Computed values

crystal & symmetry & functional & reflectance (450 nm) [%] & reflectance (550 nm) [%] & reflectance (633 nm) [%] & reflectance (650 nm) [%] \\
\hline
VNiPt & Pmmn & DFT (r2SCAN) & 67 & 61 & 60 & 60 \\
ZnCu$_3$ & P6$_3$/mmc, no. 194 & DFT (r2SCAN) & 63 & 78 & 85 & 86 \\
In$_2$Mg$_3$Ca$_3$ & P$\bar{6}$2m, no. 189 & DFT (r2SCAN) & 63 & 66 & 72 & 73 \\
V13Rh3 & Amm2 & DFT (r2SCAN) & 57 & 60 & 63 & 64 \\
Pt$_3$O$_4$ & Pm$\bar{3}$n, no. 223 & DFT (r2SCAN) & 32 & 33 & 17 & 20 \\
GaAg$_2$BaGe & P4/nmm, no. 129 & DFT (r2SCAN) & 34 & 61 & 63 & 64 \\
LaNi4In6 & I-42m & DFT (r2SCAN) & 55 & 59 & 59 & 58 \\
GaCuY$_2$Ge$_2$ & Pmm2, no. 25 & DFT (r2SCAN) & 43 & 48 & 53 & 54 \\